First-principles data

Formula & Space group & Case & Functional & Remark & Result & expt. \\
\hline
B4 W1 Y1 & Pbam & - & r2SCAN + spin-orbit coupling & The undoped crystal's own electrons and holes change the coefficient by 10 μV/K or more up to 10¹⁸ per cm³ at 300 K, up to 10¹⁹ at 600 K and up to 10²⁰ at 900 K, and the second set's often at heavier doping and lower temperature too. Those values, of which some even have their sign reversed, hang on the gap, and on giving electrons and holes the same relaxation time. r2SCAN usually makes a gap too narrow. HSE06 gives these bands a gap of 0.44 eV & intrinsic σ/τ along the a axis at 300 K 0.014 ×10¹⁸ per Ω m s; intrinsic σ/τ along the a axis at 600 K 0.67 ×10¹⁸ per Ω m s; intrinsic σ/τ along the a axis at 900 K 3.2 ×10¹⁸ per Ω m s; ratio of b-axis electrical conductivity to relaxation time at 300 K without doping 0.0073 ×10¹⁸ per Ω m s; ratio of b-axis electrical conductivity to relaxation time at 600 K without doping 0.37 ×10¹⁸ per Ω m s; ratio of b-axis electrical conductivity to relaxation time at 900 K without doping 1.9 ×10¹⁸ per Ω m s & - \\
CsCl-type CsI & - & - & r2SCAN+D3 & - & C$_{33}$ 25.6 GPa; C$_{44}$ 7.9 GPa; C$_{66}$ 7.9 GPa & C44 6.2 GPa (single crystal, 293 K, ultrasonic) \\
Co8 Mo1 Nb1 Ru4 W2 & I4mm & at 5 gigapascals & r2SCAN & - & density of electronic states g(E) within roughly 0.4 eV on either side of the Fermi level 0.765 states/eV per atom & - \\
ordered Mg$_{0.5}$Cd$_{0.5}$Se(11$\bar{2}$0) & R3m & MgCdSe$_2$-terminated, with MgCdSe$_2$ beneath, from the bulk band edges & HSE06 & - & surface EA 4.11 eV & - \\
B2 In2 Mg1 O6 & P$\bar{1}$ & - & r2SCAN & - & maximum phonon frequency 1415 cm⁻¹; highest LO phonon frequency at Γ 1415 cm⁻¹; average phonon frequency 476 cm⁻¹; Debye temperature from the first moment of the phonon density of states 914 K; width of the largest phonon bandgap 184 cm⁻¹; ZPE 88.6 meV/atom & - \\
Al(C$_4$O$_4$)(OH)·3H$_2$O & P$\bar{1}$ & - & r2SCAN+rVV10 & - & elastic tensor component C$_{44}$ 21.7 GPa; elastic tensor component C$_{55}$ 14.9 GPa; elastic tensor component C$_{66}$ 11.2 GPa; elastic tensor component C$_{14}$ -3.7 GPa; elastic tensor component C$_{15}$ 1.3 GPa; elastic tensor component C$_{16}$ 6.8 GPa & - \\
Cs1 F5 Mg1 Tl2 & Immm & - & r2SCAN & - & zz component of the Cs electric-field-gradient tensor in its principal axis system 9.41 ×10²¹ V/m²; asymmetry parameter of the electric field gradient at Cs 0.67; Cs quadrupolar coupling constant C$_Q$ (absolute value) 0.780 MHz; Cs NQR frequency ν$_{NQR}$ (highest line) 0.159 MHz; zz component of the Tl electric-field-gradient tensor in its principal axis system 5.94 ×10²¹ V/m²; asymmetry parameter of the electric field gradient at Tl 0.55 & - \\
Ag8 Au1 Pt2 & C2/m & - & r2SCAN & - & bare conduction-electron plasma energy E$_p$ 6.14 eV; lowest unscreened intraband plasma energy over electric-field directions 6.02 eV; Q$_{LSP}$ (−ε′/ε″) at 633 nm 0.88; α$_s$ (opaque sample) 28 %; VLT (10 nm film) 35 %; spectral width of the hyperbolic regime 0.00 eV & - \\
LaBiSnS5 & P2/m & - & r2SCAN+rVV10 & - & theoretical energy gap 0.24 eV & - \\
Mn2 O8 Ti3 & C2/m & - & r2SCAN+U & - & maximum local magnetic moment 4.22 μB; magnetic polarization J 0.00 T; E(lowest non-FM order) − E(FM) -2 meV per magnetic atom & - \\
Pt9Sn2Sb & P4/mmm & - & r2SCAN & - & mean imaginary dielectric constant ε₂ due to interband transitions at wavelengths of 800 to 2500 nm 16 & - \\
Mo1 Se2 Sn3 Te6 & P3m1 & - & TASK & - & density of electronic states g(E) within roughly 0.4 eV on either side of the Fermi level 0.411 states/eV per atom & - \\